HfZrSe₃Te₃ in #6 / vdW-DF-cx / unit cell volume (8 atoms): 208.8 Å³
Cs₂RbFeO₃ in #198 / PBE+U / cell volume V: 773.1 Å³ / number of formula units Z: 4 / volume per atom: 27.61 Å³
KTlBr2 in P4/mmm / LDA / cell volume: 130.9 Å³ / number of formula units Z: 1
ordered CdS₀.₂₅Te₀.₇₅ in #8 / PBEsol / volume of the unit cell (16 atoms): 502.5 Å³